First-principles data

1. Ho2PmK3S6 [C2/m, no. 12]: r2SCAN+rVV10 (remark: 4f levels left out) calculated band gap 2.60 eV
2. In13Mg11 [Cmmm, no. 65]: r²SCAN states at the Fermi level per eV per atom of its element (In 5s) 0.10, states at the Fermi level per eV per atom of its element (In 5p) 0.41
3. CoO [C2/m], transition: Curie: r2SCAN+U linear response mean-field Curie temperature by linear response 326 K, magnon bandwidth by linear response 77 meV
4. AgNiPd6 [P4/mmm, no. 123], +1% [001] uniaxial strain, lateral dimensions fixed: WC density of states within about 0.2 eV of the Fermi level 1.531 states/eV per atom, spin polarisation near the Fermi level -40.19 %, largest spin moment on one atom 0.797 μB
5. Al2HgSe4 [Fd-3m, no. 227]: r²SCAN elastic constant (C11) 87.3 GPa, elastic constant (C12) 62.4 GPa, elastic constant (C44) 45.9 GPa
6. IrHg2K2O6 [C2/m, no. 12]: r²SCAN calculated band gap 0.88 eV
7. ZnMg2Sb2 [P3m1, no. 156], (01-11) face, top layer Sb, then Mg: r²SCAN work function 4.26 eV
8. AsSCl [P2_1/m, no. 11]: vdW-DF3-opt1 (remark: doubtful) mean electron mass 0.54 m_e
9. CdHg3Te4 [Pmn2_1, no. 31]: r2SCAN+rVV10 energy of formation -0.24 eV/atom
10. zinc molybdenum oxide [C2/c, no. 15]: r2SCAN+rVV10 bulk over shear modulus 1.80, longitudinal sound speed 4.62 km/s, transverse sound speed 2.61 km/s, mean sound speed 2.90 km/s, Debye temperature 381 K, minimum lattice thermal conductivity 1.1 W/(m K)
11. Ga3NiSc8 [P6_3mc, no. 186]: r²SCAN field gradient Vzz (Ni) 2.51 ×10²¹ V/m², field gradient's asymmetry (Ni) 0.00, quadrupole coupling size (Ni) 9.81 MHz, highest NQR line (Ni) 4.91 MHz, field gradient Vzz (Ga) 3.34 ×10²¹ V/m², field gradient's asymmetry (Ga) 0.68
12. BaSrAgBi [F-43m]: r2SCAN+rVV10 elastic constant (C11) 65.1 GPa, elastic constant (C12) 17.5 GPa, elastic constant (C44) 17.4 GPa